Crystal; Space group; System; Functional; Result
Si5 Ta6; Ibam; -; r²SCAN; "plasma frequency 2.66 eV; rms Fermi velocity 3.09 ×10⁵ m/s; resistivity times mean free path 23.5 ×10⁻¹⁶ Ω m²; lowest plasma frequency 2.16 eV; highest plasma frequency 3.13 eV; resistivity times mean free path along best axis 18.1 ×10⁻¹⁶ Ω m²"
ordered Mg₀.₈Cd₀.₂Sb₂; I4₁; temperature: 600, bands: hse06, carriers: holes, doping: 19; phonons at Γ and the response to a field (r2SCAN+rVV10); "static permittivity, as AMSET was given it 18.5; polar phonon's effective energy 16 meV"